DFT results

When BiIn4Sb3 (P-43m) is calculated with PBEsol, the lowest optical phonon at the zone centre (negative if imaginary) is 29.38 cm⁻¹.
When PtNb2 (I4/mcm) is calculated with HSE12, the lowest optical phonon at the zone centre (negative if imaginary) is 103.2 cm⁻¹.
When 9R-BaGeO3 (R-3m) is calculated with SevenNet-0 (machine-learned potential), the lowest optical phonon at the zone centre (negative if imaginary) is 70.88 cm⁻¹.
When Be3Cd2STe4 (R3m) is calculated with PET-MAD-S 1.6+D3(BJ) (machine-learned potential), the lowest optical phonon at the zone centre (negative if imaginary) is 28.65 cm⁻¹.
We ran rVV10 on BiMgCaCl (R-3m) and found that its lowest optical phonon at the zone centre (negative if imaginary) is 45.27 cm⁻¹.
When Hf3ON (R3m) is calculated with MACE-MPA-0 (machine-learned potential), the lowest optical phonon at the zone centre (negative if imaginary) is 63.89 cm⁻¹.
When Mo2W2S7Se (P3m1) (under biaxial strain of -1.5% in the (0001) plane) is calculated with rVV10, the lowest optical phonon at the zone centre (negative if imaginary) is 17.00 cm⁻¹.
We ran PBEsol on TlAlPAs (P3m1) and found that its lowest optical phonon at the zone centre (negative if imaginary) is 29.04 cm⁻¹.
We ran HSE06 on SnSi2Ge2 (Cm) (under 0.5 GPa pressure) and found that its lowest optical phonon at the zone centre (negative if imaginary) is 62.95 cm⁻¹.
When Au2LaB2C (I4/mmm) is calculated with vdW-DF3-opt1, the lowest optical phonon at the zone centre (negative if imaginary) is 47.93 cm⁻¹.
We ran PBEsol on GaPTe2 (R-3m) and found that its lowest optical phonon at the zone centre (negative if imaginary) is -112.0 cm⁻¹, its reflectance at 589 nm is 83.64 %, its refractive index at 589 nm is 1.996, its extinction coefficient at 589 nm is 6.311, its refractive index at 193 nm is 1.535 and its extinction coefficient at 193 nm is 1.977.
We ran HSE06 on AgLaBaS3 (Cmcm) (+1.5% [001] uniaxial strain) and found that its lowest optical phonon at the zone centre (negative if imaginary) is 45.87 cm⁻¹.
When NbAlO4 (F-43m) is calculated with B1WC, the lowest optical phonon at the zone centre (negative if imaginary) is 51.06 cm⁻¹.
We ran PET-MAD-S 1.6 (machine-learned potential) on NbGaO4 (I41md) and found that its lowest optical phonon at the zone centre (negative if imaginary) is 60.23 cm⁻¹.
We ran GAM on RbBe4As3 (P4/mmm) and found that its lowest optical phonon at the zone centre (negative if imaginary) is -62.87 cm⁻¹.
We ran PBEsol on PdPt3Hf4 (Pm) and found that its lowest optical phonon at the zone centre (negative if imaginary) is 67.80 cm⁻¹.
We ran PBEsol on Pd2Ca (Imma) and found that its lowest optical phonon at the zone centre (negative if imaginary) is 52.19 cm⁻¹.
We ran HSE06 on SnAu4Mg (F-43m) and found that its lowest optical phonon at the zone centre (negative if imaginary) is -55.96 cm⁻¹.
When AuPtAg10 (Fmmm) (under biaxial strain of +3% in the (100) plane) is calculated with EAM (force field), the lowest optical phonon at the zone centre (negative if imaginary) is 40.55 cm⁻¹.
When Zn3HgSeTe3 (R3m) (under 3 GPa pressure) is calculated with r2SCAN, the lowest optical phonon at the zone centre (negative if imaginary) is 16.81 cm⁻¹.
We ran r2SCAN on Bi2Si2O7 (C2/m) (under 12 GPa pressure) and found that its lowest optical phonon at the zone centre (negative if imaginary) is 70.17 cm⁻¹, its mean electronic relative permittivity is 4.197 and its long-wavelength refractive index (mean over directions) is 2.049.
We ran PBEsol on PtTe2 (Fd-3m) and found that its lowest optical phonon at the zone centre (negative if imaginary) is 49.13 cm⁻¹.
When SrSWO6 (P3) is calculated with HSE06, the lowest optical phonon at the zone centre (negative if imaginary) is 81.76 cm⁻¹.
We ran MACE-MPA-0 (machine-learned potential) on Ge2HfTiO6 (R3m) and found that its lowest optical phonon at the zone centre (negative if imaginary) is 85.31 cm⁻¹.
When Tl2SCl6 (Fm-3m) (constrained to the Cs2SCl6 lattice) is calculated with PBEsol, the lowest optical phonon at the zone centre (negative if imaginary) is -31.76 cm⁻¹, the mean electronic relative permittivity is 4.150, the long-wavelength refractive index (mean over directions) is 2.037 and the birefringence (extraordinary less ordinary index) is 0.000.
When MoWSi2C4 (P3m1) (-1% [0001] uniaxial strain) is calculated with PET-OMat-S (machine-learned potential), the lowest optical phonon at the zone centre (negative if imaginary) is 57.37 cm⁻¹.
We ran PBEsol on Cd5SeTe4 (R3m) (under biaxial strain of -1% in the (0001) plane) and found that its lowest optical phonon at the zone centre (negative if imaginary) is 20.53 cm⁻¹.
We ran PBEsol on NbTlO4 (Pnc2) (constrained to the InNbO4 lattice) and found that its lowest optical phonon at the zone centre (negative if imaginary) is 80.28 cm⁻¹, its mean electronic relative permittivity is 6.298 and its long-wavelength refractive index (mean over directions) is 2.510.
We ran r2SCAN on Ni2CaBaSi2 (P4mm) and found that its lowest optical phonon at the zone centre (negative if imaginary) is 82.07 cm⁻¹.
We ran PET-OMAD-S (machine-learned potential) on Au2Pt3 (P-3m1) (under biaxial strain of +1% in the (11-20) plane) and found that its lowest optical phonon at the zone centre (negative if imaginary) is 23.04 cm⁻¹.
When Al6GaP4As3 (R3m) is calculated with PBEsol, the lowest optical phonon at the zone centre (negative if imaginary) is 43.94 cm⁻¹, the mean electronic relative permittivity is 9.151 and the long-wavelength refractive index (mean over directions) is 3.025.
When AlCoRuZr (F-43m) is calculated with HISS, the lowest optical phonon at the zone centre (negative if imaginary) is 253.6 cm⁻¹.